Simulation summary

Compound & Space group & Functional & Remark & Formation energy [eV/atom] \\
\hline
tetragonal La$_3$Pd$_2$B$_2$N$_3$ & I4/mmm & r2SCAN meta-GGA & - & -1.2 \\
orthorhombic MgZnGeO$_4$ & Imma & HSE06 hybrid DFT & - & -2.0 \\
orthorhombic TcSb$_2$ & Pnnm & r2SCAN meta-GGA & - & -0.1 \\
monoclinic NbV$_3$N$_5$ & Cm & DFT (PBEsol) & - & -1.1 \\
orthorhombic MgNiAl$_4$ & Cmcm & r2SCAN meta-GGA & - & -0.3 \\
triclinic V$_2$WO$_8$ & P1 & WC & doubtful: it includes the strain energy of another functional's geometry & -2.3 \\
rhombohedral LuMg$_2$Cr$_3$S$_8$ & R$\bar{3}$m & r2SCAN meta-GGA & - & -1.4 \\
orthorhombic KCaInSe$_3$ & Cmcm & r2SCAN+rVV10 & - & -1.5 \\